Simulation summary

r2SCAN+rVV10 run on orthorhombic NiHg12Mg3Se16 (Fmm2) finished: total magnetic moment = 0.00 μB/formula unit
r²SCAN run on hexagonal BeBaSiO4 (P6_3) finished: total magnetic moment = 0.00 μB/formula unit
PBEsol+D3(BJ) run on rhombohedral Cu3TeO3F3 (R3) (remark: another spin order may be lower) finished: total magnetic moment = 2.05 μB/formula unit
r²SCAN run on rhombohedral caesium hexafluoroarsenate (CsAsF6) (R-3) finished: total magnetic moment = 0.00 μB/formula unit
LDA run on cubic GaMnIrFe (F-43m) (remark: other calculations of this phase find no net moment) finished: total magnetic moment = 2.78 μB/formula unit
r²SCAN run on triclinic Nb5Ta3Na3K5O24 (P1) finished: total magnetic moment = 0.00 μB/formula unit
r2SCAN+rVV10 run on rhombohedral LaTlSe2 (R-3m) finished: total magnetic moment = 0.00 μB/formula unit
HSE run on cubic Cu3CoW4Nb4Ti4 (P-43m) (remark: another spin order may be lower) finished: total magnetic moment = 1.80 μB/formula unit